First-principles data

Task: estimate the PBEsol+DMFT result for the Rh-Co-Pt-Al compound Rh2Co3PtAl2 (No. 47).
Answer: electronic heat capacity coefficient γ 73.432 mJ/(mol K²)

Task: estimate the PBEsol+DMFT result for the vanadium iridium antimonide VIrSb (No. 216) (pressurized to 2.5 GPa).
Answer: electronic heat capacity coefficient γ 19.500 mJ/(mol K²)

Task: estimate the PBEsol+DMFT result for Ni2Y7TeSe (No. 44).
Answer: electronic heat capacity coefficient γ 20.80 mJ/(mol K²)

Q: What does PBEsol+DMFT give for TiNi4Au (F-43m) (at 10 GPa)?
A: The electronic heat capacity coefficient γ is 12.996 mJ/(mol K²).

Q: What does PBEsol+DMFT give for Co5Al (P-62m) (+1% biaxial strain in the (0001) plane)?
A: The electronic heat capacity coefficient γ is 62.40 mJ/(mol K²).

Q: What does PBEsol+DMFT give for ScBi3Ru2O9 (C2/m)?
A: The electronic heat capacity coefficient γ is 52.16 mJ/(mol K²).

Task: estimate the PBEsol+DMFT result for the V-Cu compound VCu2 (No. 63).
Answer: electronic heat capacity coefficient γ 16.338 mJ/(mol K²)

Task: estimate the PBEsol+DMFT result for Ti4MnAu3 (P4/mmm) (on the lattice of Ti4MnCu3).
Answer: electronic heat capacity coefficient γ 26.464 mJ/(mol K²)

Q: What does PBEsol+DMFT give for the ruthenium germanide Ru2Ge (No. 194)?
A: The electronic heat capacity coefficient γ is 19.359 mJ/(mol K²).

Q: What does PBEsol+DMFT give for Fe2Ti3Zr6Hf3Se4 (No. 157) (pressurized to 3 GPa)?
A: The electronic heat capacity coefficient γ is 39.37 mJ/(mol K²).

Q: What does PBEsol+DMFT give for Hf3Fe2Cu (P4/mmm)?
A: The electronic heat capacity coefficient γ is 8.928 mJ/(mol K²).

Task: estimate the PBEsol+DMFT result for the vanadium tin selenide VSn2Se6 (No. 162).
Answer: electronic heat capacity coefficient γ 12.537 mJ/(mol K²)

Q: What does PBEsol+DMFT give for the Ti-V-Ir compound TiVIr6 (No. 187)?
A: The electronic heat capacity coefficient γ is 10.992 mJ/(mol K²).

Q: What does PBEsol+DMFT give for Hf2VS5Te (P3m1) (on the lattice of Hf2TaS5Te)?
A: The electronic heat capacity coefficient γ is 51.165 mJ/(mol K²).

Q: What does PBEsol+DMFT give for the Ir-Co-Al compound IrCo2Al3 (No. 65)?
A: The electronic heat capacity coefficient γ is 7.482 mJ/(mol K²).

Task: estimate the PBEsol+DMFT result for the Dy-Y-Pd-In compound DyY2PdIn5 (No. 38).
Answer: electronic heat capacity coefficient γ 7.227 mJ/(mol K²)

Task: estimate the PBEsol+DMFT result for FeGe2 (iron digermanide) (No. 140) (+2% [100] uniaxial strain).
Answer: electronic heat capacity coefficient γ 34.68 mJ/(mol K²)

Q: What does PBEsol+DMFT give for the Co-Cu compound Co5Cu2 (No. 71)?
A: The electronic heat capacity coefficient γ is 126.00 mJ/(mol K²).

Task: estimate the PBEsol+DMFT result for the vanadium niobium aluminum nitride V3NbAl2N2 (No. 156) ((11-20) in-plane biaxial strain of -1.5%).
Answer: electronic heat capacity coefficient γ 12.568 mJ/(mol K²)

Task: estimate the PBEsol+DMFT result for VW2Se4Te2 (No. 156) ((0001) biaxial strain, ε_∥ = -3%, ε_⊥ = 0).
Answer: electronic heat capacity coefficient γ 40.104 mJ/(mol K²)

Task: estimate the PBEsol+DMFT result for the gadolinium iron boride GdFe2B2 (No. 139).
Answer: electronic heat capacity coefficient γ 24.175 mJ/(mol K²)

Task: estimate the PBEsol+DMFT result for the Ta-Mo compound TaMo3 (No. 10).
Answer: electronic heat capacity coefficient γ 4.028 mJ/(mol K²)

Q: What does PBEsol+DMFT give for Ni2NbTe2Se (No. 11)?
A: The electronic heat capacity coefficient γ is 8.298 mJ/(mol K²).

Task: estimate the PBEsol+DMFT result for the Ba-Pt-Fe-Zn compound Ba2PtFeZn6 (No. 225).
Answer: electronic heat capacity coefficient γ 16.33 mJ/(mol K²)